DFT results

Crystal	Symmetry	Method	Remark	Result
LiLa2TaO6	P21/c	revPBE0	without LO-TO splitting	highest phonon wavenumber at q = 0 (without LO–TO splitting) 741 cm^-1
CFeLi3O7P	P21/m	r2SCAN+U	-	3d orbital population per Fe atom (occupied states) 6.2; VBM-referenced center of mass of the occupied Fe 3d partial DOS -3.19 eV; 2p orbital population per C atom (occupied states) 1.4; VBM-referenced center of mass of the occupied C 2p partial DOS -7.37 eV; 3p orbital population per P atom (occupied states) 1.1; VBM-referenced center of mass of the occupied P 3p partial DOS -6.94 eV
NbTe6V2	C2/m	r2SCAN+rVV10	-	relative change in magnetic moment per unit volumetric strain, (dM/M)/(dV/V) 0.34; bulk modulus 29.4 GPa
Nb6PtTa	Pm-3	r2SCAN meta-GGA	-	DOS at the Fermi level (SOC included) 1.22 per eV per atom; spin-orbit-corrected cohesive energy E_coh 6.59 eV per atom
BiGe3Sr2Zn4	P-4m2	r2SCAN meta-GGA	-	mean interband ε″ (800–2500 nm) 12
SrCa2S3	P-3m1	r2SCAN meta-GGA	-	enthalpy of formation -2.45 eV per atom
CaO4Rb6	P63mc	r2SCAN meta-GGA	-	closest Ca–O contact distance 2.23 Å; closest Rb–O contact distance 2.82 Å
Br5Ge2Na(30-2) surface	C2	r2SCAN+rVV10	-	specific surface energy 0.19 J m⁻²